Calculated properties

Q: What does PBEsol, harmonic give for Cs$_2$AgYCl$_6$ in No. 225?
A: The maximum lattice vibrational frequency at the PBEsol level is 309 1/cm, the most negative imaginary-mode wavenumber calculated with the PBEsol functional (0 if none) is 0 1/cm, the lowest non-acoustic phonon frequency at Γ using the PBEsol functional (negative values denote imaginary modes) is 6 1/cm, the constant-volume heat capacity at 298 K (PBEsol, harmonic approximation) is 241 J/(mol K) and the octahedral tilt mode frequency (PBEsol, negative if imaginary) is 6 1/cm.

Q: What does PBEsol, harmonic give for RaZnPF in No. 129?
A: The maximum lattice vibrational frequency at the PBEsol level is 325 1/cm, the most negative imaginary-mode wavenumber calculated with the PBEsol functional (0 if none) is 0 1/cm, the lowest non-acoustic phonon frequency at Γ using the PBEsol functional (negative values denote imaginary modes) is 62 1/cm, the constant-volume heat capacity at 298 K (PBEsol, harmonic approximation) is 93.6 J/(mol K), the PBEsol zinc phonon band center is 128 1/cm and the 1D u$_{rms}$ (Zn, 298 K, PBEsol) is 0.103 Å.

Task: estimate the PBEsol, harmonic result for Rb2SeBr2Cl4 in I4/mmm.
Answer: maximum lattice vibrational frequency at the PBEsol level 313 1/cm, most negative imaginary-mode wavenumber calculated with the PBEsol functional (0 if none) 0 1/cm, lowest q = 0 optical phonon frequency ω calculated with PBEsol (imaginary frequencies given as negative) 21 1/cm, constant-volume heat capacity at 298 K (PBEsol, harmonic approximation) 216.9 J/(mol K), PBEsol rubidium phonon band center 50 1/cm and 1D u$_{rms}$ (Rb, 298 K, PBEsol) 0.219 Å

Task: estimate the PBEsol, harmonic result for Yb$_2$O$_2$(CN$_2$) in No. 164.
Answer: maximum lattice vibrational frequency at the PBEsol level 2033 1/cm, most negative imaginary-mode wavenumber calculated with the PBEsol functional (0 if none) 0 1/cm, lowest non-acoustic phonon frequency at Γ using the PBEsol functional (negative values denote imaginary modes) 84 1/cm and constant-volume heat capacity at 298 K (PBEsol, harmonic approximation) 130.2 J/(mol K)

Q: What does PBEsol, harmonic give for HgTe in No. 216?
A: The maximum lattice vibrational frequency at the PBEsol level is 142 1/cm, the most negative imaginary-mode wavenumber calculated with the PBEsol functional (0 if none) is 0 1/cm, the lowest non-acoustic phonon frequency at Γ using the PBEsol functional (negative values denote imaginary modes) is 109 1/cm, the constant-volume heat capacity at 298 K (PBEsol, harmonic approximation) is 49.0 J/(mol K), the PBEsol tellurium phonon band center is 108 1/cm and the 1D u$_{rms}$ (Te, 298 K, PBEsol) is 0.142 Å.
As measured, it has a heat capacity of 53.8 J/(mol K) (300 K).

Q: What does PBEsol, harmonic give for ThSn$_2$ in No. 63?
A: The maximum lattice vibrational frequency at the PBEsol level is 159 1/cm, the most negative imaginary-mode wavenumber calculated with the PBEsol functional (0 if none) is 0 1/cm, the lowest non-acoustic phonon frequency at Γ using the PBEsol functional (negative values denote imaginary modes) is 65 1/cm, the constant-volume heat capacity at 298 K (PBEsol, harmonic approximation) is 73.2 J/(mol K), the PBEsol tin phonon band center is 106 1/cm and the 1D u$_{rms}$ (Sn, 298 K, PBEsol) is 0.090 Å.

Task: estimate the PBEsol, harmonic result for rock salt SnAs in No. 225.
Answer: maximum lattice vibrational frequency at the PBEsol level 163 1/cm, most negative imaginary-mode wavenumber calculated with the PBEsol functional (0 if none) 0 1/cm, lowest non-acoustic phonon frequency at Γ using the PBEsol functional (negative values denote imaginary modes) 97 1/cm, constant-volume heat capacity at 298 K (PBEsol, harmonic approximation) 48.6 J/(mol K), PBEsol tin phonon band center 95 1/cm and 1D u$_{rms}$ (Sn, 298 K, PBEsol) 0.101 Å